Task: estimate the DFT (r2SCAN) result for CaLaCuGa [F4̄3m, #216].
Answer: volume of the unit cell 392.7 Å³ and number of atoms in the cell 16